According to r²SCAN, Au5MgY4 (P4/mmm) has an average volume of yttrium atoms by Bader partitioning of 15.4 Å³, an average volume of magnesium atoms by Bader partitioning of 6.5 Å³ and an average volume of gold atoms by Bader partitioning of 30.5 Å³.
According to GLLB-SC, cubic CaSiO3 perovskite (at 6 GPa) (remark: doubtful) has a harmonic average of the effective mass of holes over crystal directions of 1.043 m_e.
At the r²SCAN level, CoTi4Sb2 (I4/mcm) shows a principal component of the electric field gradient at the titanium site of 2.34 ×10²¹ V/m², an electric field gradient asymmetry η at the titanium nucleus of 0.15, a magnitude of CQ(Ti) of 14.0 MHz, a highest ν_NQR(Ti) of 2.99 MHz, a principal component of the electric field gradient at the cobalt site of 0.80 ×10²¹ V/m² and an electric field gradient asymmetry η at the cobalt nucleus of 0.00.
At the r²SCAN level, fergusonite TaLuO4 (C2/c) shows an average on-site force constant of Lu of 217 N/m, an average on-site force constant of Ta of 619 N/m and an average on-site force constant of O of 239 N/m.
At the r²SCAN level, the (010) facet of Rh3NdSi2 (Imma) (NdRh-terminated, with Si beneath and, on the other side, Si-terminated, with 2 Rh beneath) shows an average surface energy of 2.01 J/m² and an isotropic part of the mean tensile surface stress of 1.2 N/m.
According to GGA-PBEsol, the (100) facet of Sn3CuBa (I4mm) (4.9 Å film) has an E_surf of 0.6 J/m².
At the r²SCAN shifted to the HSE06 gap level, MoZnMg2O6 (R3) shows a direct optical absorption onset E_onset at 1 μm⁻¹ of 3.78 eV, a calculated absorption edge offset above Eg of 0.03 eV, a direct optical absorption onset E_onset at 10 μm⁻¹ of 4.18 eV, an α_dir(589 nm) of 0.00 per μm and an ideal solar cell efficiency for a 0.5 μm thick absorber with direct absorption only of 0.3 %.
According to r²SCAN shifted to the HSE06 gap+SOC, TaRb3Po2S2 (Fmm2) has a calculated absorption edge offset above Eg of 0.05 eV, a direct optical absorption onset E_onset at 10 μm⁻¹ of 2.66 eV, an α_dir(589 nm) of 4.4 per μm and an ideal solar cell efficiency for a 0.5 μm thick absorber with direct absorption only of 23.1 %.
According to GAM, an oxygen atom occupying a sulfur lattice site in Ca2SCl2 (R-3m) (1 in 7) (remark: doubtful: it includes the strain energy of another functional's geometry) has a ΔE_sub of -0.4 eV.
At the r²SCAN and HSE06 level, Cu2Mg7O9 (P-1) shows a wavenumber ν̃ of the most intense IR line of 424 1/cm, an IR intensity of the most intense mode of 1913 km/mol, a combined IR intensity of all vibrational modes of 11100 km/mol and a highest LO frequency of the IR-active modes of 722 1/cm.
According to r²SCAN+rVV10, non-crystalline tin magnesium gallium oxide (Mg/(Sn+Mg+Ga) = 0.18, Ga/(Sn+Mg+Ga) = 0.06) (remark: a learned potential made the glass) has an electronic dielectric constant of 4.05 and a static dielectric constant ε0 of 13.7.
At the r²SCAN+rVV10 level, MgCu2(111) [Fd-3m] grown on Cu(111) [Fm-3m] shows a W_sep of 3.36 J/m², a closest atomic contact across the interface of 2.47 Å and a work function of MgCu2 minus that of Cu of -0.44 eV.
At the r²SCAN level, KCr6Te8 (P-3) shows a ΔEf of -0.5 eV/atom.
At the r²SCAN level, CmAuAl4Ge2 (R-3m) shows a formation enthalpy with spin-orbit coupling of -0.495 eV/atom and a DOS at EF with SOC of 0.19 per eV per atom.
At the r²SCAN+rVV10 level, 1L BiOBr contacted by Ru(10-10) shows an unrelaxed work of adhesion of 0.746 J/m², an interlayer distance of 2.488 Å, a contact work function of 4.848 eV and a vacuum level shift on adding the 2D layer of -0.461 eV.
According to HSE, a platinum atom occupying a silicon site in non-crystalline SiNO (atomic ratio Si:N:O = 36.4:18.2:45.5) (mean over sites) (remark: this method missed its lab check in oxides; a learned potential made the glass; HSE06 spreads holes too much in silica; only 3 of 6 sites gave a value; often inside a band) has a vertical trap level above the valence band edge for q = 0 → +1 of -0.70 eV and a vertical defect level below Ec, charge state 0 to +1 of 6.14 eV.
At the r²SCAN+rVV10 with HSE06 band edges level, a chlorine atom occupying an oxygen lattice site in PdSe2O5 (C2/c) (site 8f at 0.13 0.23 0.13) shows an emission linewidth at room temperature for hole capture by the 0 charge state of 0.40 eV.
According to r²SCAN+rVV10, GeS(100) [Pnma] grown on DyNiSb(110) [F-43m] has a W_sep of 1.13 J/m², a closest atomic contact across the interface of 2.28 Å and an interfacial dipole of 0.08 eV.
According to r²SCAN, Zr2IrPd (Amm2) has a ΔEf of -0.8 eV/atom.
At the r²SCAN level, CoCaN (P4/mmm) shows an energy above the hull (EAH) of 23 meV atom⁻¹, an atomisation energy per atom of 4.55 eV/atom and a crystal density of 4.16 g/cm3.
According to HSE, chalcopyrite CuBSe2 (I-42d) has a calculated minimum direct energy gap of 2.414 eV and a median photon energy hν for optical transitions of 6.306 eV.
At the r²SCAN level, SrCaSn2O6 (R-3) shows a ΔEf of -2.4 eV/atom.
At the r²SCAN+rVV10 with HSE06 band edges level, In(101) on fluorite-type CeO2(111) shows an n-type Schottky barrier of 0.808 eV.
At the HSE level, RuCu2O5 (P4mm) shows an electronic dielectric constant of 3.26, a real part of the refractive index of 1.81, an optical anisotropy Δn of 0.327, a reflectance R (hν < Eg) of 0.082 and a high-frequency polarizability α∞ of 14.4 Å³ per formula unit.
At the GGA-PBEsol level, Cu2CdSnSe4 (Pmm2) (+4.5% shear strain between [001] and [010]) shows a DOS near EF (about ±0.2 eV) of 0.099 states/eV per atom, an elastic strain energy of 4.309 meV atom⁻¹ and a τ of 1.267 GPa.
According to r²SCAN+SOC, free holes in K2CdN12 (C2/m) has a thermopower at 900 K for a doping level of 1e+18 cm⁻³ of 813 μV/K, a thermopower at 900 K for a doping level of 1e+19 cm⁻³ of 615 μV/K, a thermopower at 900 K for a doping level of 1e+20 cm⁻³ of 417 μV/K and a thermopower at 900 K for a doping level of 1e+21 cm⁻³ of 219 μV/K.
According to r²SCAN, In2Ga (I4/mcm) has an In 5s PDOS per atom integrated over occupied states of 1.3, a centre of gravity of the occupied In 5s states with respect to the Fermi energy of -4.41 eV, an In 5p PDOS per atom integrated over occupied states of 1.6, a centre of gravity of the occupied In 5p states with respect to the Fermi energy of -3.72 eV, a Ga 4s PDOS per atom integrated over occupied states of 1.2 and a centre of gravity of the occupied Ga 4s states with respect to the Fermi energy of -5.60 eV.
At the r²SCAN+U level, Rb3SrNp2O9 (P3m1) shows an energy above the hull (EAH) of 60 meV atom⁻¹ and a crystal density of 6.29 g/cm3.
According to r²SCAN, 1T-TiLiS2 has a ΔEf of -1.6 eV/atom.
According to Boltzmann equation in r²SCAN, with Li's mass set to 1, tetragonal YLiF4 (temperature: 300, grain: 20, mass of: Li, mass: 1.0) has a share of κ_lat due to interband phonon tunnelling at room temperature (r2SCAN, Boltzmann equation, mass substitution on one element) of 5.23 %, a four-phonon contribution to the total scattering rate of heat-carrying phonons at room temperature with one element's mass modified (BTE, r2SCAN) of 6.7 %, a phonon mean free path at 50% cumulative lattice thermal conductivity at room temperature (BTE, r2SCAN, one element's mass changed) of 43.4 nm, a r2SCAN phonon thermal conductivity in the a direction at room temperature from Boltzmann transport theory with one element's mass artificially altered of 5.93 W/m-K, a b-direction κph at room temperature from the Peierls–Boltzmann equation at the r²SCAN level, with one element assigned a different atomic mass of 5.93 W/m-K and a r²SCAN Boltzmann transport lattice thermal conductivity κ_lat along c at room temperature with an artificial mass for one element of 7.45 W/m-K.
According to r²SCAN, a neutral indium-site vacancy in Ti8In2N9 (R-3m) (In-rich) has a formation energy of 0.4 eV.
At the r²SCAN+rVV10 with HSE06 band edges level, CaSnO3(0001) [R-3] deposited on GaSe(0001) [P6_3/mmc] shows a valence band offset Ev(CaSnO3) − Ev(GaSe) of -1.12 eV and a conduction band offset Ec(CaSnO3) − Ec(GaSe) of 1.89 eV.